DFT results

Compound & Space group & Theory & Calculated energy gap [eV] \\
\hline
Ti6PdSr18Ge2O36 & Fmmm, No. 69 & HSE06 hybrid DFT & 2.74 \\